Within r²SCAN, BaCa4Co2N4 (space group P4/ncc) (temperature: 600 K) is found to have a percentage ratio of third-order to harmonic forces under classical thermal sampling of 28, a percentage contribution of four-phonon processes to the scattering of heat-carrying phonons of 9 and a coherences' conductivity κ_C as a percentage of total lattice thermal conductivity of 22.
Within r²SCAN, Sr2Zr7O16 (space group R-3) (temperature: 600 K) is found to have a percentage ratio of third-order to harmonic forces under classical thermal sampling of 19, a percentage contribution of four-phonon processes to the scattering of heat-carrying phonons of 8 and a coherences' conductivity κ_C as a percentage of total lattice thermal conductivity of 28.
Within r²SCAN, ZrTi3N4 (space group Pm-3m) (temperature: 600 K) is found to have a percentage ratio of third-order to harmonic forces under classical thermal sampling of 16, a percentage contribution of four-phonon processes to the scattering of heat-carrying phonons of 20 and a coherences' conductivity κ_C as a percentage of total lattice thermal conductivity of 5.
CrTiVSe4 (space group Cm) (temperature: 600 K) was studied in r²SCAN, where its percentage ratio of third-order to harmonic forces under classical thermal sampling equals 25, its percentage contribution of four-phonon processes to the scattering of heat-carrying phonons equals 7 and its coherences' conductivity κ_C as a percentage of total lattice thermal conductivity equals 6.
Within r²SCAN+rVV10, InGaAlSb3 (space group Imm2) (temperature: 300 K) is found to have a percentage ratio of third-order to harmonic forces under classical thermal sampling of 18, a percentage contribution of four-phonon processes to the scattering of heat-carrying phonons of 18 and a coherences' conductivity κ_C as a percentage of total lattice thermal conductivity of 0.00.
Within r²SCAN, ZnScGaO4 (space group R3m) (temperature: 600 K) is found to have a percentage ratio of third-order to harmonic forces under classical thermal sampling of 23, a percentage contribution of four-phonon processes to the scattering of heat-carrying phonons of 14 and a coherences' conductivity κ_C as a percentage of total lattice thermal conductivity of 8.
Within r²SCAN, PbTiO3 (space group P21/m) (at 300 K) is found to have a percentage ratio of third-order to harmonic forces under classical thermal sampling of 15, a percentage contribution of four-phonon processes to the scattering of heat-carrying phonons of 17 and a coherences' conductivity κ_C as a percentage of total lattice thermal conductivity of 16.
Within r²SCAN, FeAl2 (space group Fddd) (temperature: 300 K) is found to have a percentage ratio of third-order to harmonic forces under classical thermal sampling of 13, a percentage contribution of four-phonon processes to the scattering of heat-carrying phonons of 5 and a coherences' conductivity κ_C as a percentage of total lattice thermal conductivity of 2.
Within r²SCAN, BaMo2O5(SeO3)2 (space group Cmc21) (at 300 K) is found to have a percentage ratio of third-order to harmonic forces under classical thermal sampling of 15.
O'3-NaNiO2 (space group C2/m) (at 600 K) was studied in r²SCAN+U, where its percentage ratio of third-order to harmonic forces under classical thermal sampling equals 21, its percentage contribution of four-phonon processes to the scattering of heat-carrying phonons equals 14 and its coherences' conductivity κ_C as a percentage of total lattice thermal conductivity equals 5.